Simulation summary

| Formula | Space group | Case | Method | Result |
|---|---|---|---|---|
| SrCaAu4In2 | #166 | - | DFT-r2SCAN | average QTAIM atomic volume of Sr 19.2 Å^3; average QTAIM atomic volume of Ca 13.5 Å^3; average QTAIM atomic volume of Au 28.6 Å^3; average QTAIM atomic volume of In 21.5 Å^3 |
| Y2W2Si2C | #12 | - | DFT-r2SCAN | C46 5.3 GPa |
| Co5AuAgIn5 | Cm | - | SevenNet-l3i5 (machine-learned potential) | Voigt–Reuss–Hill shear modulus 31.04 GPa; VRH-averaged elastic modulus E 84.11 GPa; ν (Hill average) 0.355; polycrystalline longitudinal sound velocity 3.979 km s⁻¹; shear sound speed (polycrystalline) 1.887 km s⁻¹; θ_D from the mean sound velocity 238.4 K |
| Pa-3 MgSe2(100) on P-3m1 SrMg2Sb2(10-11) | - | - | r2SCAN+rVV10 | work of separation 0.66 J/m2; minimum distance across the interface d_min 2.58 angstrom; interface dipole 1.12 eV |
| Ca2AlNbO6 | P21/c | neutral Nb vacancy, 40-atom cell | DFT-PBEsol | total spin moment m_s of the cell 5 μ_B; max. atomic spin moment m_s 0.574 μ_B |
| PtAu2Al6 | Immm | - | DFT-r2SCAN | C44 51.4 GPa; C55 31.2 GPa; C66 52.9 GPa |
| Pd12Sn3Si | P4/mmm | - | DFT-r2SCAN | spectral reflectance R(λ) at 450 nm 63 %; spectral reflectance R(λ) at 550 nm 68 %; spectral reflectance R(λ) at 633 nm 68 %; spectral reflectance R(λ) at 650 nm 67 % |
| GaAl3P2Sb2 | #160 | applied [11-20]–[1-100] shear of +3.6% | B3PW91 | calculated E_g 0.7 eV |
| Sc4AsS4 | #87 | Ge-for-As substitution, substituted fraction x = 1/4 | DFT-r2SCAN | DOS near E_F (about ±0.4 eV) 0.302 states/eV per atom |
| defect chalcopyrite HgAl2S4 | - | (101) face | DFT-r2SCAN | γ_surf 0.6 J/m2 |
| PbZr3O8 | #121 | - | DFT-r2SCAN | average QTAIM atomic volume of Pb 13.2 Å^3; average QTAIM atomic volume of Zr 10.0 Å^3; average QTAIM atomic volume of O 12.2 Å^3 |
| TiTaC2 | #123 | (001) face, top layer TiC, then TaC and, on the other side, top layer TaC, then TiC | DFT-r2SCAN | avg. surface energy γ_s 1.74 J/m2; average isotropic surface stress (positive = tensile) 3.8 N/m |
| HgU2I6 | P-31m | - | r2SCAN+rVV10 | distance to the convex hull 139 meV per atom; atomization energy per atom 3.36 eV atom⁻¹; ρ_calc 5.57 g/cc; heat of formation with spin-orbit effects included -0.911 eV atom⁻¹ |
| Al2PBi | #26 | - | PBEsol+D3(BJ) | calculated direct gap E_g,dir 0.252 eV |
| NaAgHgGeSSe3 | #1 | -1% biaxial strain parallel to (010) | DFT-PBEsol | lowest optical phonon frequency at Γ (imaginary shown as negative) 25.66 cm⁻¹ |
| hexagonal Ru(10-11) covered by cubic ThN(100) | - | - | r2SCAN+rVV10 | work of separation 3.20 J/m2; minimum distance across the interface d_min 2.51 angstrom; contact potential difference V_CPD -2.66 eV |